First-principles data

| crystal | symmetry | case | functional | remark | result |
|---|---|---|---|---|---|
| K₂Li₂PuS₄ | C2/m | - | r2SCAN | - | hull distance 3 meV/atom; E_coh 3.87 eV per atom; calculated density 3.69 g/cm3; SOC-corrected formation energy -1.672 eV per atom |
| Zn₃V₂O₈ | Cmce | mobile holes (h⁺) | r²SCAN+SOC | - | thermoelectric power (TEP) at 600 K with doping of 1e+18 per cubic centimetre 720 μV K⁻¹; thermoelectric power (TEP) at 600 K with doping of 1e+19 per cubic centimetre 522 μV K⁻¹; thermoelectric power (TEP) at 600 K with doping of 1e+20 per cubic centimetre 328 μV K⁻¹; thermoelectric power (TEP) at 600 K with doping of 1e+21 per cubic centimetre 159 μV K⁻¹ |
| FeV₃Sb₂(PO₄)₆ | P1 | - | HSE06 | - | computed band gap Eg 2.37 eV |
| cubic carnegieite NaAlSiO₄ | - | mobile holes (h⁺) | HSE06+SOC | The holes are so heavy that they may hop rather than move in bands, which the calculation assumes | thermoelectric power (TEP) at 900 K with doping of 1e+18 per cubic centimetre 887 μV K⁻¹; thermoelectric power (TEP) at 900 K with doping of 1e+19 per cubic centimetre 689 μV K⁻¹; thermoelectric power (TEP) at 900 K with doping of 1e+20 per cubic centimetre 490 μV K⁻¹; thermoelectric power (TEP) at 900 K with doping of 1e+21 per cubic centimetre 290 μV K⁻¹ |
| Ba₅Se₄S | Immm | F at the S position (F(S)) | HSE06 | - | (+1/0) CTL above the VBM 2.80 eV; (+1/0) CTL below the CBM 0.04 eV |
| Fd3̄m LaPt₂ (100) on Fm3̄m CaO (100) | - | - | r²SCAN+rVV10 with HSE06 band edges | this method failed a lab check: a barrier's change between two metals on one substrate | n-type barrier height 1.82 eV; p-type barrier height 3.50 eV |
| Sc₃Pd₂Au₂ | C2/m | - | r2SCAN | - | bulk modulus 114 GPa |
| LaPt₂GeSb | P4/nmm | - | r2SCAN | - | average DOS within approximately ±0.2 eV of the Fermi level 0.353 states/eV per atom |